DFT results

We ran GGA-PBEsol on Ta2S5 (space group I4/mmm) and found that its cell volume V (14 atoms) is 467.6 Å³. We ran PBE+D3 on Al<sub>6</sub>GaN<sub>7</sub> (space group R3m) and found that its cell volume V (hexagonal axes) is 447.9 Å³, its number of formula units Z is 3 and its volume per atom is 10.67 Å³. We ran r2SCAN+U on O'3-NaNiO2 (space group C2/m) and found that its cell volume V is 78.64 Å³, its number of atoms in the cell is 8 and its volume per atom is 9.830 Å³. We ran GGA-PBEsol on AgLa<sub>2</sub>NaTe<sub>4</sub> (space group P2/m) and found that its cell volume V is 250.8 Å³ and its number of atoms in the cell is 8.